Calculated properties

tetragonal La5Sn2N2 (space group P4/mmm, No. 123) was studied in r²SCAN+rVV10, where its average interband dielectric loss factor ε″ over the 800–2500 nm band equals 10. Within r2SCAN, hexagonal LaZnSn (space group P63/mmc, No. 194) is found to have an average interband dielectric loss factor ε″ over the 800–2500 nm band of 14.